Calculated properties

DyNiIn (space group P-62m)
functional: DFT (r2SCAN)
energy above hull: 5 meV/atom
states at Fermi level: 0.91 per eV per atom
unenhanced Sommerfeld coefficient: 6.42 mJ/(mol K²)
density: 9.40 g/cm³

LaAu2In2 (space group I4/mmm)
functional: DFT (r2SCAN)
energy above hull: 0.0 meV/atom
cohesive energy: 3.82 eV/atom
states at Fermi level: 0.49 per eV per atom
unenhanced Sommerfeld coefficient: 5.75 mJ/(mol K²)
density: 10.54 g/cm³
formation energy with spin-orbit coupling: -0.721 eV/atom

Y3RhPtIn3Ge (space group P-6)
functional: DFT (r2SCAN)
energy above hull: 0.0 meV/atom
cohesive energy: 4.81 eV/atom
states at Fermi level: 0.44 per eV per atom
unenhanced Sommerfeld coefficient: 9.36 mJ/(mol K²)
density: 8.31 g/cm³
formation energy with spin-orbit coupling: -0.963 eV/atom

Ba2YPt4Sn3 (space group P-4m2)
functional: DFT (r2SCAN)
energy above hull: 76 meV/atom
cohesive energy: 5.00 eV/atom
states at Fermi level: 0.47 per eV per atom
unenhanced Sommerfeld coefficient: 11.1 mJ/(mol K²)
density: 9.98 g/cm³
formation energy with spin-orbit coupling: -0.904 eV/atom

CoPtGa2 (space group P4/mmm)
functional: DFT (r2SCAN)
energy above hull: 119 meV/atom
cohesive energy: 4.37 eV/atom
states at Fermi level: 0.33 per eV per atom
unenhanced Sommerfeld coefficient: 3.12 mJ/(mol K²)
density: 12.3 g/cm³
formation energy with spin-orbit coupling: -0.335 eV/atom

WPt6Cu (space group P4/mmm)
functional: DFT (r2SCAN)
energy above hull: 29 meV/atom
cohesive energy: 5.99 eV/atom
states at Fermi level: 0.58 per eV per atom
unenhanced Sommerfeld coefficient: 10.96 mJ/(mol K²)
density: 19.83 g/cm³
formation energy with spin-orbit coupling: -0.225 eV/atom

CuNiCoSe4 (space group Imma)
functional: DFT (r2SCAN)
energy above hull: 0.0 meV/atom
cohesive energy: 3.70 eV/atom
states at Fermi level: 0.36 per eV per atom
unenhanced Sommerfeld coefficient: 5.95 mJ/(mol K²)
density: 6.58 g/cm³

Fe8As (space group I4/mmm)
functional: DFT (r2SCAN)
energy above hull: 84 meV/atom
cohesive energy: 4.42 eV/atom
states at Fermi level: 0.61 per eV per atom
unenhanced Sommerfeld coefficient: 13.05 mJ/(mol K²)
density: 7.91 g/cm³

CsCu2PtCl8 (space group R-3)
functional: r2SCAN+U+rVV10
energy above hull: 92 meV/atom
states at Fermi level: 0.49 per eV per atom
unenhanced Sommerfeld coefficient: 13.8 mJ/(mol K²)
density: 4.17 g/cm³
formation energy with spin-orbit coupling: -0.926 eV/atom

La2AgSi (space group P2_1/m)
functional: DFT (r2SCAN)
energy above hull: 53 meV/atom
cohesive energy: 4.36 eV/atom
states at Fermi level: 0.60 per eV per atom
unenhanced Sommerfeld coefficient: 5.68 mJ/(mol K²)
density: 6.17 g/cm³

Ca8Mg2Rh (space group C2/m)
functional: DFT (r2SCAN)
energy above hull: 56 meV/atom
cohesive energy: 2.42 eV/atom
states at Fermi level: 0.85 per eV per atom
unenhanced Sommerfeld coefficient: 22.1 mJ/(mol K²)
density: 2.10 g/cm³

YIrB (space group P-6m2)
functional: DFT (r2SCAN)
energy above hull: 75 meV/atom
cohesive energy: 6.57 eV/atom
states at Fermi level: 0.76 per eV per atom
unenhanced Sommerfeld coefficient: 5.37 mJ/(mol K²)
density: 9.74 g/cm³
formation energy with spin-orbit coupling: -0.752 eV/atom

AgPdSe4 (space group P2/m)
functional: DFT (r2SCAN)
energy above hull: 52 meV/atom
cohesive energy: 3.00 eV/atom
states at Fermi level: 0.43 per eV per atom
unenhanced Sommerfeld coefficient: 6.12 mJ/(mol K²)
density: 6.59 g/cm³

La2Mg4PdCu (space group Amm2)
functional: DFT (r2SCAN)
energy above hull: 0.0 meV/atom
cohesive energy: 3.19 eV/atom
states at Fermi level: 0.48 per eV per atom
unenhanced Sommerfeld coefficient: 9.12 mJ/(mol K²)
density: 4.79 g/cm³

Hf4Fe3Cu (space group P4/mmm)
functional: DFT (r2SCAN)
energy above hull: 71 meV/atom
cohesive energy: 5.55 eV/atom
states at Fermi level: 0.55 per eV per atom
unenhanced Sommerfeld coefficient: 10.32 mJ/(mol K²)
density: 12.35 g/cm³
formation energy with spin-orbit coupling: -0.141 eV/atom

WMoNi2P4 (space group P-6m2)
functional: DFT (r2SCAN)
energy above hull: 0.0 meV/atom
cohesive energy: 5.12 eV/atom
states at Fermi level: 0.25 per eV per atom
unenhanced Sommerfeld coefficient: 4.64 mJ/(mol K²)
density: 8.07 g/cm³
formation energy with spin-orbit coupling: -0.557 eV/atom